{"compound": "Hg2Mg4S2Te3Se", "space_group": "Cm", "method": "HSE06 hybrid DFT", "unit cell volume (24 atoms) [Å³]": 702.3}
{"compound": "In5GaAsP3Sb2", "space_group": "P1", "method": "DFT-LDA", "volume of the unit cell (Z = 1) [Å³]": 325.3}
{"compound": "WPd8 intermetallic", "space_group": "I4/mmm", "method": "GGA-PBEsol", "cell volume V (18 atoms) [Å³]": 261.7, "volume per atom [Å³]": 14.54}
{"compound": "C11H12N4O3S", "space_group": "P-1", "method": "r2SCAN+rVV10", "unit cell volume [Å³]": 584.7, "number of atoms in the cell": 62}